Simulation summary

crystal	symmetry	theory	result
Hg3Zn4Se7	R3, No. 146	PET-OMat-S (machine-learned potential)	unit cell volume (hexagonal axes) 1111 Å³; number of atoms in the cell 42; volume per atom 26.45 Å³
Sn3PbGe2Si2	Fmm2, No. 42	PET-OMAD-S (machine-learned potential)	unit cell volume (32 atoms) 902.5 Å³
Ga3As2Sb	I-4m2	PBEsol	unit cell volume (Z = 2) 294.9 Å³
PtPd3Cu3	R-3	PBEsol	unit cell volume (hexagonal axes, 42 atoms) 560.4 Å³; volume per atom 13.34 Å³
YAu2GaAl	P4/nmm, No. 129	r2SCAN	unit cell volume (10 atoms) 194.9 Å³
Fe3In	Pm-3m	r2SCAN	unit cell volume 55.50 Å³; number of formula units Z 1
MgSnZn2O4	P1	PBEsol	unit cell volume 104.8 Å³; number of formula units Z 1
HgMg2SeTe2	C222	HSE06	unit cell volume 338.9 Å³; number of atoms in the cell 12
L12 Pt3Sn	Pm-3m, No. 221	SCAN	unit cell volume (4 atoms) 63.14 Å³
Pb9Cd3SeS5Te6	Cm, No. 8	PBEsol	unit cell volume (48 atoms) 1346 Å³
Sn3Si2	Imm2, No. 44	r2SCAN	unit cell volume 572.0 Å³; number of formula units Z 4; volume per atom 28.60 Å³
Cd3HgS4	Amm2, No. 38	PET-OMAD-S (machine-learned potential)	unit cell volume 418.6 Å³; number of formula units Z 2
AuSn2Sb2	C2/c, No. 15	PBEsol	unit cell volume (Z = 4) 502.0 Å³; volume per atom 25.10 Å³
aluminum perrhenate	R3, No. 146	r2SCANh	unit cell volume (hexagonal axes, Z = 3) 827.5 Å³
lithium orthotantalate	P2/c, No. 13	r2SCAN	unit cell volume (48 atoms) 446.4 Å³
RhCoCuAl	F-43m, No. 216	MACE-MPA-0 (machine-learned potential)	unit cell volume 202.2 Å³; number of formula units Z 4
Y2AgGe	Amm2, No. 38	r2SCAN+rVV10	unit cell volume (8 atoms) 191.0 Å³
Al4P3	R-3m, No. 166	LDA	unit cell volume (hexagonal axes, Z = 3) 344.1 Å³
2H-molybdenum ditelluride	P63/mmc, No. 194	rev-vdW-DF2	unit cell volume (6 atoms) 153.1 Å³; volume per atom 25.52 Å³
anti-Ruddlesden-Popper Ca4Sb2O	I4/mmm	r2SCAN+rVV10	unit cell volume 353.1 Å³; number of atoms in the cell 14; volume per atom 25.22 Å³
Li13Co6RuO20	P1, No. 1	r2SCAN+U	unit cell volume 323.6 Å³; number of atoms in the cell 40
Mg3Mn2H16	P-4	r2SCAN	unit cell volume 154.1 Å³; number of atoms in the cell 21; volume per atom 7.340 Å³
Na3LuAs2	C2/m, No. 12	PBEsol	unit cell volume (12 atoms) 257.7 Å³
Sc2RuAlO6	R-3, No. 148	r2SCAN	unit cell volume (hexagonal axes, Z = 3) 318.5 Å³
Ra2SrCaBr8	C2/m, No. 12	HSE06	unit cell volume 878.6 Å³; number of atoms in the cell 24; volume per atom 36.61 Å³
SnSi2O6	C2, No. 5	PBE	unit cell volume 267.9 Å³; number of atoms in the cell 18
KCs2BP2	I4/mmm	r2SCAN	unit cell volume (12 atoms) 472.7 Å³; volume per atom 39.39 Å³
PtCu2P2	Pc, No. 7	r2SCAN+rVV10	unit cell volume (Z = 16) 1119 Å³; volume per atom 13.99 Å³
MgHgTeSe	Pmm2, No. 25	WC	unit cell volume 122.5 Å³; number of formula units Z 1; volume per atom 30.62 Å³
Cd2SeTe	R3m, No. 160	Stillinger-Weber (force field)	unit cell volume (hexagonal axes) 368.7 Å³; number of atoms in the cell 12
Cs2Bi2Ga2O7	P-3m1, No. 164	r2SCAN	unit cell volume 273.1 Å³; number of atoms in the cell 13
Sr3PbO4	Pm-3m	PBEsol	unit cell volume (8 atoms) 135.3 Å³